DFT results

[DFT-r2SCAN] Cu3Al4ZrO12 (Im-3) (remark: the magnetic order is undecided): magnetic moment per formula unit = 1.0 μB
[DFT-r2SCAN] LiMg2Hg2Al (Pmma): total spin moment = 0.00 μB/formula unit
[r²SCAN+rVV10] RbVCl6 (R-3): net magnetic moment per formula unit = 0.00 μB
[DFT-r2SCAN] Ni9S8 (Fm-3m): net magnetic moment = 4.81 μB/formula unit
[DFT-r2SCAN] Heusler Ru2MnGa: magnetic moment = 0.00 μB/formula unit
[DFT-PBEsol] Ti2GaAl4Si (Cmmm): total spin moment per formula unit = 0.00 μB
[rev-vdW-DF2] Ca2PbI6 (P-31m): total magnetic moment = 0.00 μB per formula unit
[DFT-r2SCAN] Na13LiMn2O9 (P3) (remark: another spin order may be lower): net magnetic moment = 10.0 μB per formula unit
[r²SCAN+D4] BiCdO2Cl (P2_1/m): net magnetic moment = 0.00 μB per formula unit
[PBE+U] MnFe3P4O16 (Pm) (remark: other calculations of this phase find no net moment): magnetic moment = 1.01 μB per formula unit
[DFT-r2SCAN] RbLaZnTe3 (Cmcm): magnetic moment = 0.00 μB per formula unit
[DFT-r2SCAN] La2Mg3N4 (C2/c): magnetic moment = 0.00 μB/formula unit
[PBE+U] MgEu2Ga2 (P4/mbm) (remark: another spin order may be lower): total spin moment = 15.40 μB/formula unit
[DFT-PBEsol] TlFeBr4 (Pnna) (remark: not the ground state): net magnetic moment per formula unit = 5.00 μB
[DFT-r2SCAN] TiCu2P2 (P-3m1): total magnetic moment = 0.00 μB per formula unit
[DFT-r2SCAN] Hf2Mn4Ga3C3 (C2/c): magnetic moment = 0.00 μB per formula unit
[DFT (LDA)] Pb2HfRuO6 (I4/m) (remark: another spin order may be lower): magnetic moment = 1.98 μB per formula unit
[r²SCAN+rVV10] CsAmCl6 (R-3m): net moment = 0.00 μB/formula unit
[DFT (LDA)] Pt4CoAl5 (P4/mmm) (remark: another spin order may be lower): total magnetic moment = 0.57 μB/formula unit
[optB86b-vdW] InPS4 (Cmcm): total magnetic moment = 0.00 μB per formula unit
[r²SCAN+D4] HgAlS2 (C2/m): net moment per formula unit = 0.00 μB
[DFT-HSE06] celestine (SrSO4) (Pnma): total magnetic moment per formula unit = 0.00 μB
[r²SCAN+rVV10] TiMn3RuP4 (P2_1/m): total spin moment per formula unit = 3.55 μB
[DFT-r2SCAN] In2Mn2N3Cl3 (P-6m2) (remark: another spin order may be lower): net magnetic moment = 7.02 μB per formula unit
[DFT-r2SCAN] PdPt4Ag5F2 (P-3m1) (remark: the magnetic order is undecided): net moment per formula unit = 0.53 μB
[DFT-PBEsol] Pr2ZnTiO6 (Fm-3m) (remark: doubtful; another spin order may be lower): total magnetic moment = 4.0 μB/formula unit
[DFT-r2SCAN] Li3MnC (P3m1): total spin moment per formula unit = 2.12 μB
[DFT-r2SCAN] Fe3Pd4Cu (P4/mmm): total spin moment = 10.77 μB/formula unit
[r²SCANh] bismuth sesquioxide (P2_12_12): magnetic moment = 0.00 μB per formula unit
[DFT-r2SCAN] CuGe53 (F-43m): total magnetic moment per formula unit = 0.00 μB
[DFT-r2SCAN] MnPd4H (P4/mmm) (remark: the magnetic order is undecided): net magnetic moment per formula unit = 0.00 μB
[DFT-r2SCAN] Sr6TiRu3TaO18 (R3): magnetic moment = 0.00 μB per formula unit